Computed values

| compound | space group | functional | unit cell volume (Z = 4) [Å³] |
|---|---|---|---|
| InS | Pnnm, No. 58 | DFT (PBEsol) | 184.4 |